Calculated properties

Within r2SCAN+rVV10, platinum(111) in contact with litharge-type lead(II) oxide (001) is found to have a film–substrate separation of 2.47 Å.

Within r2SCAN with HSE06 band edges, crystalline NiRu on amorphous Al2O3 with 2 O/nm² between them (remark: a learned potential made the glass; doubtful) is found to have a p-SBH of 3.13 eV.

La$_8$AgAu$_2$ (No. 12) was studied in r²SCAN (remark: metallic, and in good metals electrons carry most of the heat), where its Pugh's ductility index (B/G) equals 2.31, its longitudinal sound velocity equals 2.72 km/s, its shear-wave speed c$_s$ equals 1.42 km/s, its mean sound velocity v$_m$ equals 1.59 km/s, its Debye temperature equals 150 K and its κ$_L$,min equals 0.31 W/(m K).

a-As$_{30}$Ge$_{24}$Te$_{46}$ was studied in r2SCAN+rVV10 (remark: a learned potential made the glass), where its harmonic lattice specific heat C$_V$ at 500 K equals 0.249 J g⁻¹ K⁻¹ and its harmonic lattice specific heat C$_V$ at 600 K equals 0.250 J g⁻¹ K⁻¹.

K$_2$VF$_5$·H$_2$O (No. 15) was studied in r2SCAN+U, where its T$_C$ equals 0.24 K, its magnetic ordering temperature in the mean-field approximation equals 0.78 K, its Weiss constant θ equals 0.78 K, its magnon band width equals 0.41 meV, its magnon stiffness constant D equals 0.26 meV Å² and its exchange stiffness coefficient equals 0.00 pJ/m.

Ti$_2$Cu$_3$/InAlAs$_2$(001) was studied in r²SCAN, where its interfacial energy σ equals -0.23 J/m^2.

Within r2SCAN+rVV10, SrBeI$_4$ (No. 11) is found to have a main component V$_{zz}$ of the EFG tensor at Sr of 3.51 ×10²¹ V/m², a (V$_{xx}$ − V$_{yy}$)/V$_{zz}$ at the Sr site of 0.87, a Sr quadrupolar coupling constant C$_Q$ (absolute value) of 25.9 MHz, a highest zero-field quadrupole resonance frequency of the Sr nuclei of 4.04 MHz, a main component V$_{zz}$ of the EFG tensor at Be of -0.165 ×10²¹ V/m² and a (V$_{xx}$ − V$_{yy}$)/V$_{zz}$ at the Be site of 0.20.

Cu2In2SiS6 (Cc) was studied in r²SCAN, where its Cu RMS displacement per axis at 298 K equals 0.148 Å, its In RMS displacement per axis at 298 K equals 0.110 Å, its Si RMS displacement per axis at 298 K equals 0.087 Å and its S RMS displacement per axis at 298 K equals 0.105 Å.

CrMo$_2$C$_2$ (No. 12) was studied in HSE12, where its calculated energy band gap equals 0.0 eV.

Within r2SCAN+rVV10, Cs$_3$Pb$_2$I$_2$Br$_5$ (No. 139) is found to have a ΔE(VB1–VB2) of 0.28 eV.

Within r2SCAN+rVV10, CsAuTe (No. 51) (temp. 300 K) is found to have a 50% thermal conductivity accumulation frequency of 22 cm-1 and a 90% thermal conductivity accumulation frequency of 126 cm-1.

The (110) surface of Ti4GeSi7 (P-1) (ending in TiGe over Si) was studied in r²SCAN, where its shift of the outer Ti atoms toward the vacuum, relative to the slab midplane equals -0.21 Å and its shift of the outer Ge atoms toward the vacuum, relative to the slab midplane equals 0.21 Å.

Within r2SCAN+rVV10, Ca$_6$P$_3$N (No. 148) (temp. 300 K) is found to have a third-order anharmonic force in classically sampled thermal configurations as a percent of the harmonic force of 17, a four-phonon scattering as a percentage of all scattering of heat-carrying phonons of 5 and a coherences' conductivity κ$_C$ as a percentage of total lattice thermal conductivity of 11.

P-type carriers in rhombohedral lanthanum oxide fluoride (No. 166) was studied in r2SCAN + spin-orbit coupling, where its Seebeck coefficient (1e+18 cm⁻³ doping, 900 K) equals 790 μV/K, its Seebeck coefficient (1e+19 cm⁻³ doping, 900 K) equals 592 μV/K, its Seebeck coefficient (1e+20 cm⁻³ doping, 900 K) equals 393 μV/K and its Seebeck coefficient (1e+21 cm⁻³ doping, 900 K) equals 194 μV/K.

In$_5$Al$_2$P$_5$As$_2$ (No. 44) was studied in r²SCAN, where its calculated energy band gap equals 1.2 eV.

BaSrMg$_2$In$_2$ (No. 164) was studied in r²SCAN, where its bare intraband plasma frequency ħω_p equals 2.85 eV, its minimum unscreened plasma energy over polarizations equals 2.59 eV, its lowest volume plasmon energy E$_p$ equals 10.09 eV, its Q$_{LSP}$ (−ε′/ε″) at 633 nm equals 0.28, its solar absorptivity of the opaque material equals 46 % and its luminous transmittance of a 10 nm thick film equals 34 %.